Simulation summary

We ran r2SCAN meta-GGA on SrZn3Ge2 [C2/m] and found that its mean interband ε2 from 800 to 2500 nm is 29.

When holes in InAlP2 [P-4m2] is calculated with r2SCAN + spin-orbit coupling, the Seebeck coefficient at 900 K (doping 1e+18 per cm³) is 682 μV/K, the Seebeck coefficient at 900 K (doping 1e+19 per cm³) is 485 μV/K, the Seebeck coefficient at 900 K (doping 1e+20 per cm³) is 294 μV/K and the Seebeck coefficient at 900 K (doping 1e+21 per cm³) is 140 μV/K.

We ran r2SCAN meta-GGA on Y3SnN2 [P63/mmc] and found that its absorption of a small sphere in water (400 to 700 nm) is 27 μm²/μm³ and its absorption of a small sphere in water (700 to 1350 nm) is 6.1 μm²/μm³.

We ran r2SCAN+rVV10 on orthorhombic La4P3Se [Cmmm, no. 65] and found that its mean Bader charge (La) is 1.68 e, its mean Bader charge (P) is -1.78 e and its mean Bader charge (Se) is -1.39 e.

When a (1 0 0) slab of cubic Ag3TiSe4 [P-43m, no. 215] (top layer a half-occupied layer of Ag, then 2 Se) is calculated with r2SCAN+rVV10, the work function is 5.1 eV.

We ran r2SCAN+rVV10 shifted to the HSE06 gap on monoclinic CeBiBr6 [C2/m, no. 12] and found that its refractive index at long wavelengths is 1.90, its electronic permittivity is 3.60, its refractive index at 589 nm is 1.94, its birefringence at long wavelengths is 0.061, its birefringence at 589 nm is 0.068 and its Abbe number is 34.

We ran r2SCAN meta-GGA on tetragonal Ba4Pt2Au [I-42d, no. 122] and found that its plasma frequency is 2.57 eV, its rms Fermi velocity is 4.09 ×10⁵ m/s, its resistivity times mean free path is 33.6 ×10⁻¹⁶ Ω m², its lowest plasma frequency is 2.51 eV, its highest plasma frequency is 2.59 eV and its resistivity times mean free path along best axis is 32.8 ×10⁻¹⁶ Ω m².

When the (01-12) surface of Y8Ge3AsTe4 [R-3m] (ending in 2 Y over GeAsTe2) is calculated with r2SCAN+rVV10, the work function is 3.4 eV.

We ran r2SCAN meta-GGA on tetragonal CaYCo4P4 [P4/mmm, no. 123] and found that its plasma frequency is 3.97 eV, its rms Fermi velocity is 4.70 ×10⁵ m/s, its resistivity times mean free path is 15.4 ×10⁻¹⁶ Ω m², its lowest plasma frequency is 3.78 eV, its highest plasma frequency is 4.33 eV and its resistivity times mean free path along best axis is 12.9 ×10⁻¹⁶ Ω m².

When tetragonal SnGe2Si [I-42d, no. 122] is calculated with r2SCAN + spin-orbit coupling (remark: The undoped crystal's own electrons and holes change the coefficient by 10 μV/K or more up to 10¹⁸ per cm³ at 600 K and up to 10¹⁹ at 900 K, and the second set's often at heavier doping and lower temperature too. Those values, of which some even have their sign reversed, hang on the gap, and on giving electrons and holes the same relaxation time. r2SCAN usually makes a gap too narrow. HSE06 gives these bands a gap of 0.92 eV), the undoped conductivity over relaxation time (a, 300 K) is 3.3e-05 ×10¹⁸ per Ω m s, the undoped conductivity over relaxation time (a, 600 K) is 0.032 ×10¹⁸ per Ω m s, the undoped conductivity over relaxation time (a, 900 K) is 0.42 ×10¹⁸ per Ω m s, the undoped conductivity over relaxation time (c, 300 K) is 2.9e-05 ×10¹⁸ per Ω m s, the undoped conductivity over relaxation time (c, 600 K) is 0.027 ×10¹⁸ per Ω m s and the undoped conductivity over relaxation time (c, 900 K) is 0.36 ×10¹⁸ per Ω m s.

When tetragonal Ca12Al14O33 (C12A7) [I-4, no. 82] is calculated with B3LYP, the calculated least direct gap is 3.53 eV. When Ca12Al14O33 (I-43d) is measured, the band gap is 7.0 eV (stoichiometric insulating C12A7, approximate).

We ran r2SCAN meta-GGA on orthorhombic YCoAl4 [Pmma, no. 51] and found that its absorption of a small sphere in water (400 to 700 nm) is 11 μm²/μm³ and its absorption of a small sphere in water (700 to 1350 nm) is 2.8 μm²/μm³.